Calculated properties

Crystal  Symmetry  Theory  Remark  Result
rhombohedral Ca3SiO5  R3m  r2SCAN meta-GGA  -  cell volume V (hexagonal axes) 1103 Å³; number of formula units Z 9
MgCu2Cd  Fm-3m  HSE06 hybrid DFT  -  cell volume V 253.5 Å³; number of atoms in the cell 16
Pd2PtBi2Sb  P6_3/mmc  r²SCAN+rVV10  -  cell volume 261.6 Å³; number of atoms in the cell 12
Sn2GeC  P-4m2  DFT (PBE)  -  cell volume V (4 atoms) 90.77 Å³
LaOI  P4/nmm  r2SCAN meta-GGA  -  cell volume (6 atoms) 165.7 Å³
Cu2MgSiSeS3  Cm  r2SCAN meta-GGA  -  unit cell volume (Z = 2) 309.8 Å³
VTi2GeSi5  I4mm  DFT (PBE)  -  unit cell volume (18 atoms) 255.0 Å³; volume per atom 14.17 Å³
KNiSb  P6_3/mmc  r²SCAN+rVV10  -  cell volume (Z = 2) 165.7 Å³; volume per atom 27.62 Å³
NbRuCo4  F-43m  r2SCAN meta-GGA  doubtful  unit cell volume (24 atoms) 295.4 Å³
AlSe  Fm-3m  DFT-LDA  -  conventional cell volume (8 atoms) 154.3 Å³; volume per atom 19.29 Å³
K2Li2PaSe4  C2/m  r²SCAN+rVV10  -  unit-cell volume (Z = 2) 471.4 Å³
K3NpBr6  P2_1/c  r²SCAN+U  -  unit cell volume 746.6 Å³; number of atoms in the cell 20; volume per atom 37.33 Å³
Nb2Cu  P4/nmm  MACE-MPA-0 (machine-learned potential)  -  unit cell volume (Z = 2) 98.17 Å³
D023 Pd3In  -  DFT (PBEsol)  -  volume of the unit cell 250.2 Å³; number of formula units Z 4
Ga2AlP3  P3m1  PBE+D4  -  conventional cell volume 120.7 Å³; number of formula units Z 1; volume per atom 20.11 Å³
Ba2In3Ge  Cm  r2SCAN meta-GGA  -  volume of the unit cell 380.2 Å³; number of atoms in the cell 12
Fe  P6/mmm  MEAM (force field)  -  volume of the unit cell (3 atoms) 35.76 Å³
Sc2AlB6  Pbam  r2SCAN meta-GGA  -  unit-cell volume 342.4 Å³; number of atoms in the cell 36
Hg3SeTe2  Imm2  r2SCAN meta-GGA  -  unit cell volume (Z = 2) 402.4 Å³
SrBe2P2  I4/mmm  r2SCAN meta-GGA  -  unit cell volume 168.8 Å³; number of atoms in the cell 10
Fe2Co3Au3  Pmmm  EAM (force field)  -  unit cell volume 107.2 Å³; number of formula units Z 1; volume per atom 13.39 Å³
K2BeF4  Fd-3m  r²SCAN+rVV10  -  unit-cell volume (56 atoms) 799.1 Å³; volume per atom 14.27 Å³
Na2RbRhCl6  R3  r²SCAN+D3(BJ)  -  conventional cell volume (hexagonal axes) 782.9 Å³; number of atoms in the cell 30; volume per atom 26.10 Å³
Ti3VNi2  Fd-3m  r2SCAN meta-GGA  -  unit cell volume 1368 Å³; number of formula units Z 16
BaCO3  R3m  MACE-MPA-0 (machine-learned potential)  -  unit cell volume (hexagonal axes, Z = 3) 241.8 Å³; volume per atom 16.12 Å³
C7H7FO4  P-1  r²SCAN+D3(BJ)  -  unit cell volume (38 atoms) 357.7 Å³
Mg2SnSe4  I-42m  HSE06 hybrid DFT  -  unit cell volume (Z = 2) 409.1 Å³
Sr4NiO5  P4/m  r²SCAN+U  -  unit-cell volume 305.6 Å³; number of atoms in the cell 20
Nb3Re2Sn2  I4/mmm  r2SCAN meta-GGA  -  volume of the unit cell 254.4 Å³; number of atoms in the cell 14; volume per atom 18.17 Å³
YLuSi2O7  C2  DFT (PBEsol)  -  volume of the unit cell (22 atoms) 280.5 Å³
ordered GaSb0.5P0.5  P-4m2  PET-OMAD-S (machine-learned potential)  -  cell volume (4 atoms) 96.03 Å³
Ba2InSbO6  P4/mmm  DFT-LDA  -  cell volume V (Z = 1) 138.8 Å³